Calculated properties

At the r2SCAN and HSE06 level, Eu2SiO3Cl2 (space group I4/m) shows a strongest infrared line of 1007 cm-1, a strongest infrared line's intensity of 957 km/mol, a total infrared intensity of 4082 km/mol and a highest polar longitudinal frequency of 1064 cm-1.
According to r2SCAN+rVV10, ZnSnAs2 (110) with a HgCdTe2 (100) [zincblende (110)] overlayer has a work of separation of 0.570 J/m², a shortest distance across of 2.62 Å and an interface dipole of -0.210 eV.
At the TASK level, ZnWO4 (space group P2/c, monoclinic) shows a computed band gap of 3.80 eV.
According to HSE06, K2AgSbS4 (space group Pnn2, orthorhombic) has a computed least direct gap of 2.20 eV, a computed band gap with spin-orbit coupling of 2.20 eV and a computed least direct gap with spin-orbit coupling of 2.20 eV.